Calculated properties

LDA gives In₂AlAs₃ (P3m1) a volume of the unit cell (6 atoms) of 154.4 Å³. r2SCAN predicts that K₂TaNbSe₆ (Cm) has a volume of the unit cell (20 atoms) of 568.0 Å³. SOGGA gives NbNiSi₂ (P4/nmm) a volume of the unit cell of 107.1 Å³ and a number of atoms in the cell of 8. PBEsol+U gives Cd₅S₄Se (R3m) a volume of the unit cell (hexagonal axes, 30 atoms) of 765.0 Å³ and a volume per atom of 25.50 Å³. PBEsol predicts that Sb₃GaS₄Te₂ (Cm) has a volume of the unit cell of 625.8 Å³ and a number of formula units Z of 2. PBEsol gives Al₄AsSb₃ (Amm2) a volume of the unit cell of 442.6 Å³, a number of formula units Z of 2 and a volume per atom of 27.66 Å³. HSE06 gives LiGeIrO₄ (P4₁22) a volume of the unit cell of 296.5 Å³ and a number of formula units Z of 4. PBEsol gives Ta3MoSiP3 (Amm2) a volume of the unit cell (Z = 2) of 245.1 Å³ and a volume per atom of 15.32 Å³. HSE06 predicts that Y₂HfC₃ (I4/mmm) has a volume of the unit cell (Z = 2) of 178.4 Å³. PET-MAD-S 1.6+D3(BJ) (machine-learned potential) predicts that 15R-SiC (R3m) has a volume of the unit cell (hexagonal axes) of 307.3 Å³ and a number of formula units Z of 15. vdW-DF2 gives MgSi₂ (R-3m) a volume of the unit cell (hexagonal axes, Z = 3) of 187.2 Å³. r2SCAN+rVV10 predicts that Co2TaTe6 (C2/m) has a volume of the unit cell of 454.0 Å³ and a number of atoms in the cell of 18. PBEsol gives MgCdZn₄Te₆ (P3m1) a volume of the unit cell of 358.0 Å³ and a number of formula units Z of 1. r2SCAN+D3(BJ) gives C5H8NO3PS (P21/c) a volume of the unit cell of 759.1 Å³, a number of atoms in the cell of 76 and a volume per atom of 9.989 Å³. PBEsol gives ScRhCu4 (F-43m) a volume of the unit cell of 311.7 Å³ and a number of atoms in the cell of 24. r2SCAN predicts that Ta₃Co₃B₂P (P-62m) has a volume of the unit cell of 207.0 Å³ and a number of atoms in the cell of 18. PBE gives Ti₅CN₄ (I4/m) a volume of the unit cell of 193.8 Å³ and a number of atoms in the cell of 20. r2SCAN+U gives TiV₃O₈ (P1) a volume of the unit cell of 278.2 Å³ and a number of atoms in the cell of 24. PET-OMAD-S (machine-learned potential) gives ZrSnS4 (P21) a volume of the unit cell of 256.4 Å³ and a number of atoms in the cell of 12. r2SCAN gives MnNiH (P4/mmm) a volume of the unit cell of 26.49 Å³, a number of formula units Z of 1 and a volume per atom of 8.830 Å³. LDA gives GeSSe (P3m1) a volume of the unit cell (3 atoms) of 60.14 Å³. PBEsol gives TiWSi₄ (Amm2) a volume of the unit cell (Z = 2) of 167.2 Å³. EAM (force field) predicts that Al₄W₂Mo₃ (P-3m1) has a volume of the unit cell (Z = 1) of 147.5 Å³ and a volume per atom of 16.39 Å³. r2SCANh predicts that CaSn₂Ru(SO₄)₆ (R3) has a volume of the unit cell (hexagonal axes, 102 atoms) of 1491 Å³ and a volume per atom of 14.62 Å³. r2SCAN+rVV10 gives Mn₆P₂Te₃ (Cmme) a volume of the unit cell of 1016 Å³ and a number of formula units Z of 4. PET-OMat-S (machine-learned potential) predicts that MoFeIrGe (F-43m) (remark: not the ground state) has a volume of the unit cell (Z = 4) of 224.7 Å³. r2SCAN predicts that NbNi₂Pd₉ (P-3m1) has a volume of the unit cell of 174.7 Å³ and a number of formula units Z of 1. LDA predicts that zinc blende HgTe has a volume of the unit cell (Z = 4) of 271.5 Å³ and a volume per atom of 33.94 Å³. r2SCAN gives CdZnP₂O₇ (C2) a volume of the unit cell (Z = 2) of 251.9 Å³ and a volume per atom of 11.45 Å³. HSE12s gives VTa₂NbC₄ (Cmmm) a volume of the unit cell (Z = 2) of 167.1 Å³ and a volume per atom of 10.44 Å³. MACE-MPA-0 (machine-learned potential) gives CuCrS2 (R3m) a volume of the unit cell (hexagonal axes) of 199.9 Å³ and a number of atoms in the cell of 12. r2SCAN predicts that HfTiNi2Cu2In2 (I-4) has a volume of the unit cell of 499.9 Å³ and a number of formula units Z of 4.